Computed values

HSEsol gives Cu₂KS₃ (P2₁/c) a magnetic moment of 0.00 μB per formula unit.